Calculated properties

crystal	space group	functional	result
rock-salt lithium iodide	-	r2SCAN	unit cell volume 218.1 Å³; number of formula units Z 4
LiTi2N3	Fddd	r2SCAN	unit cell volume (96 atoms) 894.7 Å³
V6IrCo	I4/mmm	PBEsol	unit cell volume 202.5 Å³; number of formula units Z 2; volume per atom 12.66 Å³
YMnC2	Cmcm	r2SCAN	unit cell volume 194.1 Å³; number of formula units Z 4
Pb2MgSnS4	R-3m	HSE06	unit cell volume (hexagonal axes) 571.1 Å³; number of formula units Z 3
Co2CuGe3	Pnma	r2SCAN	unit cell volume 323.0 Å³; number of formula units Z 4
CsAg2Br3	Cmcm	r2SCAN+rVV10	unit cell volume 785.5 Å³; number of formula units Z 4
Pt3Zn3In2	Pmm2	PET-OMAD-S (machine-learned potential)	unit cell volume 129.2 Å³; number of formula units Z 1; volume per atom 16.15 Å³
SbSBr	Pnma	OFR2	unit cell volume (Z = 4) 322.4 Å³; volume per atom 26.87 Å³
silicon carbide	P63/mmc	RPBE	unit cell volume 34.31 Å³; number of atoms in the cell 4
Mg2Co2OF6	Fd-3m	PBE+U	unit cell volume 1012 Å³; number of atoms in the cell 88
Ba4YSbO8	Cmmm	PBEsol	unit cell volume (28 atoms) 468.8 Å³